DFT results

With r2SCAN meta-GGA, we obtain for Sr2Fe3O5 in Cmmm, #65 a unit cell volume of 274.8 Å³ and a number of formula units Z of 2.